Calculated properties

We ran r2SCAN+rVV10 on Sb2AsP [Pm] and found that its plasma frequency is 2.08 eV, its rms Fermi velocity is 6.97 ×10⁵ m/s, its resistivity times mean free path is 82.9 ×10⁻¹⁶ Ω m², its lowest plasma frequency is 2.03 eV, its highest plasma frequency is 2.15 eV and its resistivity times mean free path along best axis is 75.5 ×10⁻¹⁶ Ω m².
When orthorhombic ordered Hf1.5Zr1.5In [Pmmm, no. 47] is calculated with r2SCAN meta-GGA, the plasma frequency is 3.40 eV, the rms Fermi velocity is 3.63 ×10⁵ m/s, the resistivity times mean free path is 16.1 ×10⁻¹⁶ Ω m², the lowest plasma frequency is 3.24 eV, the highest plasma frequency is 3.57 eV and the resistivity times mean free path along best axis is 15.0 ×10⁻¹⁶ Ω m².
We ran r2SCAN meta-GGA on orthorhombic CrZrSi [Pnma, no. 62] and found that its plasma frequency is 2.73 eV, its rms Fermi velocity is 2.80 ×10⁵ m/s, its resistivity times mean free path is 20.4 ×10⁻¹⁶ Ω m², its lowest plasma frequency is 1.35 eV, its highest plasma frequency is 4.28 eV and its resistivity times mean free path along best axis is 9.11 ×10⁻¹⁶ Ω m².
When Tb2Rh3Si5 [C2/c] is calculated with r2SCAN meta-GGA, the plasma frequency is 2.16 eV, the rms Fermi velocity is 2.68 ×10⁵ m/s, the resistivity times mean free path is 33.4 ×10⁻¹⁶ Ω m², the lowest plasma frequency is 2.06 eV, the highest plasma frequency is 2.32 eV and the resistivity times mean free path along best axis is 28.0 ×10⁻¹⁶ Ω m².
We ran r2SCAN meta-GGA on tetragonal In3Zr2 [P4/m, no. 83] and found that its plasma frequency is 3.49 eV, its rms Fermi velocity is 4.58 ×10⁵ m/s, its resistivity times mean free path is 19.7 ×10⁻¹⁶ Ω m², its lowest plasma frequency is 2.80 eV, its highest plasma frequency is 3.78 eV and its resistivity times mean free path along best axis is 17.8 ×10⁻¹⁶ Ω m².
When Th4GeAsS2 [P2/m] is calculated with r2SCAN+rVV10, the plasma frequency is 4.12 eV, the rms Fermi velocity is 5.38 ×10⁵ m/s, the resistivity times mean free path is 16.5 ×10⁻¹⁶ Ω m², the lowest plasma frequency is 3.99 eV, the highest plasma frequency is 4.22 eV and the resistivity times mean free path along best axis is 15.8 ×10⁻¹⁶ Ω m².
When orthorhombic In3Mg2La3 [Immm, no. 71] is calculated with r2SCAN meta-GGA, the plasma frequency is 2.13 eV, the rms Fermi velocity is 3.12 ×10⁵ m/s, the resistivity times mean free path is 37.9 ×10⁻¹⁶ Ω m², the lowest plasma frequency is 1.94 eV, the highest plasma frequency is 2.34 eV and the resistivity times mean free path along best axis is 32.8 ×10⁻¹⁶ Ω m².
We ran r2SCAN meta-GGA on orthorhombic Cu2Pd10La [Fmmm, no. 69] and found that its plasma frequency is 3.13 eV, its rms Fermi velocity is 2.61 ×10⁵ m/s, its resistivity times mean free path is 15.6 ×10⁻¹⁶ Ω m², its lowest plasma frequency is 2.68 eV, its highest plasma frequency is 3.69 eV and its resistivity times mean free path along best axis is 13.3 ×10⁻¹⁶ Ω m².